Calculated properties

When ZnCo2O3 (Cmc21) is calculated with r2SCAN+U, the formation enthalpy is -1.39 eV per atom.
When Ta2IrCu (I4/mmm) is calculated with r2SCAN, the formation enthalpy is -0.23 eV per atom.
Experimentally, Fe2B (I4/mcm) has a formation enthalpy of -71.2 kJ/mol, or -0.246 eV/atom (tetragonal). When tetragonal diiron boride is calculated with r2SCAN, the formation enthalpy is -0.24 eV per atom.
When tetragonal BGeLiO4 (I-4, tetragonal) is calculated with r2SCAN, the formation enthalpy is -2.24 eV per atom.
When ThCr2Si2-type Co2Se2Tl is calculated with r2SCAN+rVV10, the formation enthalpy is -0.26 eV per atom.
We ran PBE on tetragonal silver neodymium oxide Ag2NdO4 (I41/a, tetragonal) and found that its formation enthalpy is -1.27 eV per atom.
When trigonal aluminum vanadium sulfide Al2VS4 (P3m1, trigonal) is calculated with r2SCAN, the formation enthalpy is -1.24 eV per atom.
We ran r2SCAN+rVV10 on rhombohedral Br2CTa2 (R-3m, rhombohedral) and found that its formation enthalpy is -0.82 eV per atom.
We ran r2SCAN+rVV10 on tetragonal mercury tin sulfide Hg2SnS4 (I-4, tetragonal) and found that its formation enthalpy is -0.31 eV per atom.
When hexagonal lead niobium selenide PbNbSe2 (P-6m2, hexagonal) is calculated with r2SCAN+rVV10, the formation enthalpy is -0.80 eV per atom.
When rhombohedral Ba-Sr-Au compound BaSr2Au (R-3m, rhombohedral) is calculated with r2SCAN, the formation enthalpy is -0.40 eV per atom.
When monoclinic AuBrI2Rb (C2/m, monoclinic) is calculated with r2SCAN+rVV10, the formation enthalpy is -0.82 eV per atom.
We ran r2SCAN on SnP2S7 (C2) and found that its formation enthalpy is -0.31 eV per atom.
When MgInZr4N3 (P3m1) is calculated with r2SCAN, the formation enthalpy is -1.34 eV per atom.
We ran PBE on GaAlSiO4 (P63) and found that its formation enthalpy is -2.38 eV per atom.
We ran r2SCANh on monoclinic ordered Mg0.75Zn0.25S (P2/m, monoclinic) and found that its formation enthalpy is -1.47 eV per atom.
When Cs5MnO4 (P-1) is calculated with r2SCAN, the formation enthalpy is -1.45 eV per atom.
We ran r2SCAN+U on Ba2FeTcO6 (P4/mmm) and found that its formation enthalpy is -2.41 eV per atom.
When tetragonal BGaP2 (P-4m2, tetragonal) is calculated with PBEsol, the formation enthalpy is -0.20 eV per atom.
When orthorhombic Ca2NNbO3 (Pca21, orthorhombic) is calculated with r2SCAN, the formation enthalpy is -2.73 eV per atom.
When triclinic rubidium iridium fluoride RbIrF7 (P-1, triclinic) is calculated with r2SCAN, the formation enthalpy is -1.93 eV per atom.
We ran r2SCAN+rVV10 on orthorhombic sodium cadmium phosphate (Fdd2, orthorhombic) and found that its formation enthalpy is -1.91 eV per atom.
When triclinic BF10PbSb (P1, triclinic) is calculated with r2SCAN+rVV10, the formation enthalpy is -2.73 eV per atom.
When scheelite-type rubidium periodate is calculated with r2SCAN+rVV10, the formation enthalpy is -0.80 eV per atom.